First-principles data

Crystal	Symmetry	Method	Remark	Result
MoCoAl2	P4/mmm	HSE	not the ground state; doubtful	unit cell volume (Z = 1) 53.05 Å³
KBiTi2O6	Fm-3m	PET-MAD-S 1.6 (machine-learned potential)	-	unit cell volume (Z = 4) 469.5 Å³; volume per atom 11.74 Å³
CaCO3	Imm2	vdW-DF-C09	-	unit cell volume (Z = 2) 115.6 Å³
Ti	Fm-3m	GGA-PBE	-	unit cell volume 69.54 Å³; number of atoms in the cell 4; volume per atom 17.39 Å³
BaCo2O4	P21/m	r2SCAN+U	-	unit cell volume (14 atoms) 172.6 Å³
Hg6Zn3Cd3Se4Te8	C2	PET-MAD-S 1.6 (machine-learned potential)	-	unit cell volume (48 atoms) 1507 Å³
Ge4SSeTe2	Pm	LDA	-	unit cell volume 188.7 Å³; number of atoms in the cell 8; volume per atom 23.58 Å³
FeIrO3	R3c	r²SCAN	-	unit cell volume (hexagonal axes) 315.3 Å³; number of formula units Z 6
Ba3Zr2S7	Cmmm	r2SCAN+rVV10	-	unit cell volume 627.1 Å³; number of atoms in the cell 24
tungsten trisulfide	P6/mmm	r²SCAN	-	unit cell volume 330.9 Å³; number of atoms in the cell 12; volume per atom 27.57 Å³
MgHg2Zn2Te5	R3m	PET-MAD-S 1.6 (machine-learned potential)	-	unit cell volume (hexagonal axes) 968.2 Å³; number of formula units Z 3; volume per atom 32.27 Å³
CsIrS2	R3m	r²SCAN	-	unit cell volume (hexagonal axes, 12 atoms) 270.5 Å³
ordered Cd0.5Zn0.5S	P-4m2	GGA-PBE	-	unit cell volume 91.94 Å³; number of atoms in the cell 4
La5Ta2O12	C2/m	r²SCAN	-	unit cell volume 594.3 Å³; number of atoms in the cell 38
NaBa2Cu3S5	C2/m	vdW-DF3-opt2	-	unit cell volume 921.4 Å³; number of formula units Z 4; volume per atom 20.94 Å³
CaAl2HfO6	P4/mmm	r²SCAN	-	unit cell volume 120.6 Å³; number of formula units Z 1; volume per atom 12.06 Å³